Calculated properties

r2SCAN+U gives the inverse spinel Al2NiO4(110) surface [#91] (outermost layer a half layer of Al, subsurface Ni2Al2O6) a calculated surface band gap of 3.16 eV.

PBEsol gives orthorhombic GaTi3C [#63] (-2.4% axial strain along [001] at fixed cross-section) a softest optical mode frequency at q = 0 (negative if unstable) of 141.4 cm-1.

PBEsol+SOC predicts that rhombohedral LuRb2CsI6 [#146] (remark: doubtful: it includes the strain energy of another functional's geometry) has an enthalpy of formation of -1.6 eV atom⁻¹.

r²SCAN predicts that La5Tc2O12 [C2/m] has an electric field gradient (EFG) V_zz at technetium nuclei of 11.6 ×10²¹ V/m², a technetium electric field gradient (EFG) asymmetry parameter of 0.77, a magnitude of the Tc quadrupole coupling constant of 36.3 MHz and a highest nuclear quadrupole resonance frequency of technetium of 5.75 MHz.

r2SCAN+rVV10 gives orthorhombic In2Sr3As4 [#58] a √⟨u_a²⟩ of Sr at 298 K of 0.126 Å, a √⟨u_b²⟩ of Sr at 298 K of 0.100 Å, a r.m.s. amplitude of thermal vibration of Sr along the c-axis at T = 298 K of 0.095 Å, a √⟨u_a²⟩ of In at 298 K of 0.104 Å, a √⟨u_b²⟩ of In at 298 K of 0.093 Å and a r.m.s. amplitude of thermal vibration of In along the c-axis at T = 298 K of 0.099 Å.

r²SCAN predicts that orthorhombic Be4Ru [#63] has a K_0 of 174 GPa.

r2SCAN with HSE06 band edges gives the point defect Mg_Nd in monoclinic NdI3O9 [#14] (remark: further charges may be stable) an unpaired electron count excluding 4f shells at charge +2 of 1, an unpaired electron count excluding 4f shells at charge +1 of 0.00 and an unpaired electron count excluding 4f shells at charge -1 of 0.00.

r²SCAN predicts that Gd3Si5 on an InGaAs2(001) substrate has an interface energy E_int of 0.20 J m⁻².

r²SCAN gives LiVN2 [Pna21] a crystal density of 3.18 g/cm^3 and a crystal binding energy relative to isolated atoms of 4.97 eV atom⁻¹.

r2SCAN+U gives cubic CeLiRb2I6 [#225] a Ce-site μ_spin magnitude (incl. SOC) of 1.02 μB and a spin contribution to the total magnetic moment with SOC of 0.99 μB per formula unit.

r2SCAN with HSE06 band edges gives the point defect V_Cs in orthorhombic Cs2UO9P2 [#59] (4f (0.57, 0.25, 0.49), growth limit minimizing the defect's ΔH_f) (remark: further charges may be stable) a formation energy (E_F = E_g/2) of 1.06 eV.

r2SCAN+rVV10 with HSE06 band edges predicts that W vacancy in 2H-WS2 [P63/mmc] has an ε(−2/−3) − E_v of 1.58 eV and an E_c − ε(−2/−3) of 0.08 eV.

r²SCAN gives tetragonal Pt6RhSc [#123] a scandium 3d occupation number per atom of 1.8, an occupied Sc 3d band center relative to the Fermi level of -3.20 eV, a rhodium 4d occupation number per atom of 8.2, an occupied Rh 4d band center relative to the Fermi level of -2.53 eV, a platinum 5d occupation number per atom of 8.9 and an occupied Pt 5d band center relative to the Fermi level of -3.48 eV.

r2SCAN+rVV10 predicts that an Im-3m potassium(100)/Fm-3m potassium oxide (111) junction (remark: this method failed a lab check: work of separation) has a separation work of 0.213 J m⁻².

PET-OMat-S (machine-learned potential) gives HfZrMn4 [F-43m] a softest optical mode frequency at q = 0 (negative if unstable) of 133.7 cm-1.

r2SCAN+rVV10 shifted to the HSE06 gap predicts that triclinic C20H18Cl4N8Pd2 [#2] has a direct absorption edge (α = 1 μm⁻¹) of 4.00 eV, a calculated optical absorption onset relative to E_g of 0.11 eV, a direct absorption edge (α = 10 μm⁻¹) of 5.19 eV, an α_direct at λ = 589 nm of 0.00 per μm and a limiting efficiency of a 0.5-micrometre-thick solar cell based on the direct absorption spectrum of 0.0 %.

r2SCAN+SOC gives holes in monoclinic LuSeO3F [#11] a thermoelectric power (TEP) at 600 K with doping of 1e+18 per cubic centimetre of 759 uV/K, a thermoelectric power (TEP) at 600 K with doping of 1e+19 per cubic centimetre of 560 uV/K, a thermoelectric power (TEP) at 600 K with doping of 1e+20 per cubic centimetre of 362 uV/K and a thermoelectric power (TEP) at 600 K with doping of 1e+21 per cubic centimetre of 168 uV/K.

HSE06 gives trigonal Ag5CaSbO6 [#163] an ε_∞ of 5.28, an optical index n of 2.30, a birefringence Δn of 0.019, an optical reflectivity at photon energies below E_g of 0.155 and an α_e of 26.2 Å³ per formula unit.

r²SCAN predicts that orthorhombic Ga4Pt2YCa [#38] has a mean ε2 over 800–2500 nm (interband only, no Drude term) of 25.

r2SCAN+U gives tetragonal URb2OCl5 [#107] a magnetisation μ_0M of 0.043 T.

r²SCAN predicts that tetragonal AlGa4Pd3La2 [#115] has a magnitude of the Al quadrupole coupling constant of 5.42 MHz and a highest nuclear quadrupole resonance frequency of aluminum of 1.63 MHz.

r2SCAN with HSE06 band edges predicts that the point defect Mg_Zn in monoclinic ZnMg2S3 [#9] (growth conditions giving the lowest defect formation energy) has an E_f(q = +2, E_F = E_VBM) of 0.77 eV and an E_f(q = 0, E_F = E_VBM) of 0.01 eV.

r²SCAN predicts that monoclinic Ga11PdLa [#12] has an enthalpy of formation of -0.2 eV atom⁻¹.

r2SCAN+U gives tetragonal MoCrAlO6 [#102] (at a temperature of 300 K) a lattice contribution to the thermal conductivity parallel to a of 17 W m-1 K-1, a lattice thermal conductivity κ_l in the b direction of 17 W m-1 K-1 and a c-axis lattice thermal conductivity of 17 W m-1 K-1.